First-principles data

| Formula | Space group | measured | Theory | Computed band gap by G0W0 [eV] |
|---|---|---|---|---|
| strontium thiogallate (SrGa2S4) | Cccm | SrGa2S4 (orthorhombic, Fddd): band gap = 4.4 eV | G0W0 from r2SCAN | 4.56 |